ErZnSn₂ (P4/nmm, #129) / r2SCAN (remark: metallic, and in good metals electrons carry most of the heat) / bulk over shear modulus: 2.02 / longitudinal sound speed: 3.66 km/s / transverse sound speed: 2.00 km/s / mean sound speed: 2.23 km/s / Debye temperature: 234 K / minimum lattice thermal conductivity: 0.53 W/(m K)
NiAu₂F₈ (P2₁/c, #14) / r2SCAN+U / bulk over shear modulus: 1.54 / longitudinal sound speed: 2.76 km/s / transverse sound speed: 1.63 km/s / mean sound speed: 1.81 km/s / Debye temperature: 224 K / minimum lattice thermal conductivity: 0.58 W/(m K)